Calculations on Ba2P2S6 (P2_1/c, #14) with r²SCAN+rVV10 yield a shear elastic modulus of 14.6 GPa, a Young's modulus of 37.4 GPa, a Poisson's ratio of 0.28, a density of 3.44 g/cm^3, a bulk modulus B of 26.3 GPa and a universal anisotropy factor AU of 1.6.
Calculations on Ta14NbAl (Cmmm, #65) with r²SCAN yield a width of the hyperbolic region of 0.00 eV and a mean imaginary dielectric constant ε₂ due to interband transitions at wavelengths of 800 to 2500 nm of 48.
Calculations on Pd6S (P-31c, #163) with r²SCAN, with independent particles yield an imaginary part of the film's refractive index at 193 nm of 1.35 and a n (film, λ = 193 nm) of 1.38.
With SevenNet-l3i5+D3(BJ) (machine-learned potential), we obtain for ordered Sn0.5Ge0.5O2 (I-4m2, #119) a volume of 12 Å3/atom.
With r²SCAN + SOC, we obtain for Cr3SeI4Cl3 (P3m1) a spin magnetisation of 0.33 T.
Calculations on niobium(110) on an yttrium fluoride (010) substrate with r²SCAN+rVV10 (remark: this method failed a lab check: a work of adhesion's change between two substrates) yield a work of separation of 0.70 J m⁻², a metal–substrate work of adhesion Wa (not exceeding 2σ_metal) of 0.70 J m⁻² and a contact angle of 136 °.
With r²SCAN, we obtain for SrWO4 (Cmc2_1, #36) a formation enthalpy of -2.8 eV atom⁻¹. When SrWO4 (I41/a) is measured, the formation enthalpy is -393 kcal/mol (298 K).
Calculations on ScNbSi (P4/nmm, #129) with r²SCAN yield an elastic constant C11 of 148 GPa, an elastic constant C12 of 148 GPa, an elastic constant C13 of 66.5 GPa, an elastic constant C33 of 242 GPa, an elastic constant C44 of 69.3 GPa and an elastic constant C66 of 115 GPa.
Calculations on Sr3CoNbO7 (P1, #1) with HSE yield a calculated E_gap of 1.5 eV.
Calculations on La2Cu3Ga5 (P-4m2, #115) with r²SCAN yield a (ρλ)_max (worst transport axis) of 28.2 ×10⁻¹⁶ Ω m².
Calculations on Ir4AgCu (Amm2) (+1.2% uniaxial strain along [010]) with HISS+SOC yield an average DOS within approximately ±0.2 eV of the Fermi level of 0.579 states/eV per atom.
With r²SCAN+rVV10, we obtain for cobalt monogermanide (001) [C2/m] deposited on strontium disulfide (001) [I4/mcm] (remark: this method failed a lab check: work of separation) a work of separation of 2.34 J m⁻².